DFT results

According to r2SCAN+rVV10, triclinic C12H24MnN10O10 in #2 has a net moment per formula unit of 5.00 μB. At the r2SCAN+rVV10 level, rhombohedral tin hexaselenohypodiphosphate (Sn2P2Se6) in #148 shows a net moment of 0.00 μB/formula unit. At the DFT (r2SCAN) level, monoclinic Mn2Se2S in #12 shows a total magnetic moment of 8.0 μB per formula unit. According to r2SCAN+rVV10, trigonal PtCuSn2 in #164 has a magnetic moment of 0.00 μB per formula unit.